Calculated properties

| Crystal | Space group | Method | Result |
|---|---|---|---|
| Al2GaIn2As5 | I-4m2 | r2SCAN meta-GGA | electron effective mass 0.07 mₑ |
| Zn9Mn4 | I-43m | r2SCAN meta-GGA | Mn–Zn nearest-neighbor distance 2.59 Å; nearest-neighbour spacing d(Zn–Zn) 2.60 Å |
| GaZnFe4N2 | P-6m2 | r2SCAN meta-GGA | C13 86.12 GPa; C33 218.5 GPa; C44 71.44 GPa; highest spin moment of any atom 2.708 μB; ν_VRH 0.262; longitudinal wave velocity of the polycrystalline aggregate 5.683 km/s |
| Li2SiAs2 | Ibam | r2SCAN meta-GGA | hole effective mass along a 0.74 mₑ; c-axis hole effective mass 0.97 mₑ; m_h* along b 1.3 mₑ |